First-principles data

Within r²SCAN shifted to the HSE06 gap, gallosilicate sodalite ClGa$_3$Na$_4$O$_{12}$Si$_3$ is found to have a direct absorption edge (α = 10 μm⁻¹) of 7.12 eV, an optical absorption coefficient for vertical transitions at a wavelength of 589 nm of 0.00 per μm and a theoretical maximum power conversion efficiency of a 0.5 μm thick solar cell from direct absorption of 0.0 %. Within r²SCAN+rVV10 shifted to the HSE06 gap, Rb2LiLaCl6 in Fm-3m is found to have a direct absorption edge (α = 10 μm⁻¹) of 6.60 eV, an optical absorption coefficient for vertical transitions at a wavelength of 589 nm of 0.00 per μm and a theoretical maximum power conversion efficiency of a 0.5 μm thick solar cell from direct absorption of 0.0 %.